rhombohedral Zr5C4N (space group R-3m) by r2SCAN → root mean square Fermi speed 0.66 ×10⁶ m/s, coupling weighted logarithmic mean phonon energy 41 meV, coupling weighted root mean square phonon energy 51 meV, lambda times mean square phonon energy 950 meV², phonon energy below which half of lambda lies 54 meV, highest phonon energy 84 meV
W (space group Pm-3n) by PBEsol+SOC → root mean square Fermi speed 0.45 ×10⁶ m/s, states of both spins at Fermi level 0.34 per eV per atom, electron phonon coupling lambda 0.27, transport electron phonon coupling 0.27, phonon energy below which half of the transport coupling lies 17 meV, phonon energy below which half of the resistivity at 77 K lies 17 meV [measured: W (bcc, Im-3m): electron–phonon coupling constant 0.25]
hexagonal Ni2HfSb (space group P63/mmc) by PBEsol+SOC → root mean square Fermi speed 0.30 ×10⁶ m/s, coupling weighted logarithmic mean phonon energy 14 meV, coupling weighted root mean square phonon energy 16 meV, lambda times mean square phonon energy 110 meV², phonon energy below which half of lambda lies 13 meV, highest phonon energy 31 meV
PrNi2B2C (space group I4/mmm) by r2SCAN → root mean square Fermi speed 0.52 ×10⁶ m/s, coupling weighted logarithmic mean phonon energy 25 meV, coupling weighted root mean square phonon energy 41 meV, lambda times mean square phonon energy 570 meV², phonon energy below which half of lambda lies 22 meV, highest phonon energy 160 meV